Simulation summary

tetragonal ordered W0.5Mo0.5Cr (P4/mmm, No. 123); r²SCAN; magnetisation 0.057 T; spin polarisation at Fermi level -20 %